DFT results

non-crystalline Si4N2O5, Cu_i / HSE (remark: this method missed its lab check in oxides; a learned potential made the glass; HSE06 spreads holes too much in silica) / standard deviation over sites of the vertical level above valence band (charge +2 to +1): 0.41 eV / standard deviation over sites of the vertical level above valence band (charge 0 to +1): 1.17 eV / standard deviation over sites of the vertical level above valence band (charge 0 to -1): 0.99 eV / standard deviation over sites of the vertical level above valence band (charge -1 to 0): 0.59 eV